Calculated properties

Formula; Space group; Functional; Result
WP2; No. 140; r2SCAN meta-GGA; unit cell volume (12 atoms) 174.9 Å³
Ga2ZrF6; No. 164; r2SCAN+rVV10; "unit cell volume 164.7 Å³; number of formula units Z 1"
MoSiN2; No. 156; DFT-LDA; volume of the conventional unit cell (Z = 1) 40.70 Å³
SrGaAlS4; No. 125; r2SCAN+D3(BJ)-ATM; "conventional cell volume 327.0 Å³; number of formula units Z 2; volume per atom 23.36 Å³"